Compound, Space group, Method, Remark, Total spin moment per formula unit [μB]
intermetallic Li2AuSn, F-43m, DFT (r2SCAN), -, 0.00
LiNiRhF6 (lithium nickel rhodium fluoride), P42nm, PBE+U, other calculations of this phase find no net moment, 2.00
Ba2Mg2SiAs4, Ibam, DFT (r2SCAN), -, 0.00
Cu2MgSiSe2S2, C2, DFT (r2SCAN), -, 0.00
NaBaTaReO6, P42/mmc, hybrid DFT (HSE06), -, 0.00
K2SnSe3, Pnma, DFT (r2SCAN), -, 0.00
intermetallic Mn2FeNi9, P-3m1, PBEsol+SOC, -, 14.65
KRuO3 (potassium ruthenium oxide), P21/c, hybrid DFT (HSE06), another spin order may be lower, 1.0
intermetallic CoCu3, C2/m, DFT-PBEsol, another spin order may be lower, 1.47
intermetallic CuNi2Co3, P4/mmm, DFT (r2SCAN), -, 6.96
Nb11Tc6H (niobium technetium hydride), I-4m2, DFT (r2SCAN), -, 0.00
intermetallic MnCo5, Amm2, DFT-PBEsol, doubtful; another spin order may be lower, 4.38
RbAg2ThCl8 (rubidium silver thorium chloride), P-1, r2SCAN+rVV10, -, 0.00
La2AgSi, Amm2, DFT (r2SCAN), -, 0.77
FeAlW2O8 (iron aluminum tungsten oxide), P-1, r2SCAN+U, -, 0.00
intermetallic CsPt2Bi2, C2/m, r2SCAN+rVV10, -, 0.00